* cubic ScPtAgZn (F-43m): r2SCAN+rVV10+SOC formation energy from the elements -0.63 eV per atom
* monoclinic LiYIn2Cl6 (P2_1/c): r2SCAN+rVV10 formation energy from the elements -1.91 eV per atom
* orthorhombic AgAu2Fe4 (Cmmm): DFT (r2SCAN) (remark: doubtful: it includes the strain energy of another functional's geometry) formation energy from the elements 0.20 eV per atom
* rhombohedral Cd3MnSe4 (R3m): DFT-LDA (remark: not the ground state) formation energy from the elements -0.45 eV per atom
* hexagonal Y3Co4Ni2 (P-6m2): DFT (r2SCAN) formation energy from the elements -0.16 eV per atom
* monoclinic Rb2KNpO4 (C2/m): DFT (r2SCAN) formation energy from the elements -2.45 eV per atom
* tetragonal CrRh4CuGa2 (P4/mmm): DFT (r2SCAN) formation energy from the elements -0.48 eV per atom
* rhombohedral Zr2BBr2 (R-3m): r2SCAN+rVV10 formation energy from the elements -1.35 eV per atom
* monoclinic Au2CuSn4 (C2/m): DFT (r2SCAN) formation energy from the elements -0.08 eV per atom
* CsKNa2Te2 (P4mm): r2SCAN+rVV10 formation energy from the elements -1.20 eV per atom
* cubic SrPbAlTaO6 (F-43m): DFT-LDA (remark: doubtful: it includes the strain energy of another functional's geometry) formation energy from the elements -3.23 eV per atom
* monoclinic BaTeSe2 (C2/c): DFT (PBEsol) formation energy from the elements -1.03 eV per atom